According to r2SCAN, harmonic, tetragonal Nb3Tc4Ga2 (space group I4/mmm) has a ratio of the frequencies just above and just below the lowest phonon gap in r2SCAN (1 for a gapless spectrum) of 1, a zero-point energy E_ZP from r2SCAN phonons of 35.0 meV per atom and a vibrational entropy S_vib at 298 K (r2SCAN) of 262.8 J/(mol K).

According to r2SCAN, harmonic, tetragonal Ti3O4 (space group I4/mmm) has a ratio of the frequencies just above and just below the lowest phonon gap in r2SCAN (1 for a gapless spectrum) of 1.15, a zero-point energy E_ZP from r2SCAN phonons of 68.9 meV per atom and a vibrational entropy S_vib at 298 K (r2SCAN) of 114.8 J/(mol K).

At the r2SCAN, harmonic, at constant volume level, LiPdBi (space group I4mm) shows a r²SCAN-calculated harmonic lattice heat capacity C_v at 298 K of 70.5 J/(mol K).

At the r²SCAN level, trigonal CaPdTeO6 (space group P-31c) shows a constant-volume heat capacity (Cv, 50 K) of 19.8 J/(mol K), a constant-volume heat capacity (Cv, 100 K) of 59.4 J/(mol K), a constant-volume heat capacity (Cv, 200 K) of 124.2 J/(mol K), a constant-volume heat capacity (Cv, 298 K) of 162.9 J/(mol K), a constant-volume heat capacity (Cv, 600 K) of 205.2 J/(mol K) and a constant-volume heat capacity (Cv, 1000 K) of 216.9 J/(mol K).

At the r²SCAN level, orthorhombic Ti5Pt (space group Cmmm) shows a convex hull distance ΔE_hull of 80 meV per atom, a cohesive energy (E_coh) of 5.23 eV/atom, a D(E_F) of 0.73 per eV per atom, an unrenormalized Sommerfeld coefficient γ_0 of 10.32 mJ/(mol K²), a mass per unit volume of 7.26 g cm⁻³ and a DFT+SOC formation energy of -0.384 eV/atom.

At the r²SCAN level, orthorhombic LiSrAs (space group Pnma) shows a vib. entropy (50 K) of 10.8 J/(mol K), a vib. entropy (100 K) of 34.8 J/(mol K), a vib. entropy (200 K) of 73.2 J/(mol K), a vib. entropy (298 K) of 99.9 J/(mol K), a vib. entropy (600 K) of 150.0 J/(mol K) and a vib. entropy (1000 K) of 187.5 J/(mol K).

According to r²SCAN, tetragonal FeRh3Al2 (space group P4/mmm) has a convex hull distance ΔE_hull of 15 meV per atom, a cohesive energy (E_coh) of 5.55 eV/atom, a D(E_F) of 0.32 per eV per atom, an unrenormalized Sommerfeld coefficient γ_0 of 4.56 mJ/(mol K²) and a mass per unit volume of 8.73 g cm⁻³.

According to r²SCAN, orthorhombic Lu3Ir3Ga8 (space group Immm) has a convex hull distance ΔE_hull of 73 meV per atom, a cohesive energy (E_coh) of 4.77 eV/atom, a D(E_F) of 0.41 per eV per atom, an unrenormalized Sommerfeld coefficient γ_0 of 13.6 mJ/(mol K²), a mass per unit volume of 11.3 g cm⁻³ and a DFT+SOC formation energy of -0.683 eV/atom.

At the r2SCAN+rVV10 level, rhombohedral PtBi2Te (space group R-3m) shows a convex hull distance ΔE_hull of 116 meV per atom, a cohesive energy (E_coh) of 3.62 eV/atom, a D(E_F) of 0.48 per eV per atom, an unrenormalized Sommerfeld coefficient γ_0 of 4.52 mJ/(mol K²), a mass per unit volume of 11.28 g cm⁻³ and a DFT+SOC formation energy of -0.099 eV/atom.

At the PBEsol, harmonic, at constant volume level, rocksalt HfC (space group Fm-3m) shows a harmonic C_v(298 K) from PBEsol of 37.4 J/(mol K). In the lab, it shows a heat capacity of 34.43 J/(mol K) (298 K).

According to r²SCAN, Cr4Mn5 (space group I4/mmm) has a convex hull distance ΔE_hull of 30 meV per atom, a cohesive energy (E_coh) of 3.31 eV/atom, a D(E_F) of 0.68 per eV per atom, an unrenormalized Sommerfeld coefficient γ_0 of 14.49 mJ/(mol K²) and a mass per unit volume of 6.25 g cm⁻³.

According to r²SCAN, Y2IrGa3 (space group Cm) has a convex hull distance ΔE_hull of 36 meV per atom, a cohesive energy (E_coh) of 4.81 eV/atom, a D(E_F) of 0.56 per eV per atom, an unrenormalized Sommerfeld coefficient γ_0 of 7.92 mJ/(mol K²), a mass per unit volume of 8.13 g cm⁻³ and a DFT+SOC formation energy of -0.828 eV/atom.

At the r²SCAN level, monoclinic Zn5Ga3Al3 (space group C2) shows a convex hull distance ΔE_hull of 107 meV per atom, a cohesive energy (E_coh) of 2.32 eV/atom, a D(E_F) of 0.31 per eV per atom, an unrenormalized Sommerfeld coefficient γ_0 of 8.1 mJ/(mol K²) and a mass per unit volume of 5.61 g cm⁻³.

According to PBEsol+DMFT, V3W3N4 (space group P4mm) has a γ of 12.01 mJ/(mol K²).

At the PBEsol+DMFT level, tetragonal NbGeAs (space group P4/nmm) shows a γ of 2.283 mJ/(mol K²).

According to r²SCAN, Hf2VAl3 (space group R-3m) has a convex hull distance ΔE_hull of 0.0 meV per atom, a cohesive energy (E_coh) of 5.18 eV/atom, a D(E_F) of 0.26 per eV per atom, an unrenormalized Sommerfeld coefficient γ_0 of 3.66 mJ/(mol K²), a mass per unit volume of 7.80 g cm⁻³ and a DFT+SOC formation energy of -0.487 eV/atom.